Computed values

DFT (r2SCAN) gives Rb6Sn2O7 [P2_1] a cell volume V (30 atoms) of 680.7 Å³.
r2SCAN0 gives CsPO3 [I-4] a volume of the unit cell of 736.4 Å³, a number of atoms in the cell of 40 and a volume per atom of 18.41 Å³.
PET-OMat-S (machine-learned potential) gives cadmium chloride [P4_2/mnm] a volume of the unit cell (6 atoms) of 159.6 Å³.
DFT (r2SCAN) gives Ba8In8O19 [Cm] a unit cell volume (70 atoms) of 1217 Å³ and a volume per atom of 17.38 Å³.
hybrid DFT (HSE06) gives Ba2NH [P-3m1] a volume of the unit cell of 92.04 Å³, a number of formula units Z of 1 and a volume per atom of 23.01 Å³.
MACE-MPA-0 (machine-learned potential) predicts that Ba2LaPaO6 [Fm-3m] has a unit cell volume of 750.5 Å³, a number of atoms in the cell of 40 and a volume per atom of 18.76 Å³.
PET-OMat-S (machine-learned potential) predicts that Nb2VN3 [C2/m] has a cell volume V (Z = 4) of 245.2 Å³ and a volume per atom of 10.22 Å³.
SevenNet-l3i5 (machine-learned potential) gives SrLa4Mg [P4/mmm] a unit cell volume of 222.8 Å³, a number of formula units Z of 1 and a volume per atom of 37.13 Å³.
DFT-PBE predicts that perovskite rubidium manganese fluoride [Pm-3m] has a unit cell volume of 79.60 Å³, a number of formula units Z of 1 and a volume per atom of 15.92 Å³.
DFT-PBEsol gives strontium indate [P2_1/m] a volume of the conventional unit cell of 204.9 Å³ and a number of formula units Z of 2.
DFT (r2SCAN) predicts that NbPtIn [F-43m] has a cell volume (Z = 4) of 242.6 Å³.
PET-MAD-S 1.6 (machine-learned potential) predicts that LiRhS2 [P-3m1] has a volume of the conventional unit cell (Z = 1) of 62.71 Å³ and a volume per atom of 15.68 Å³.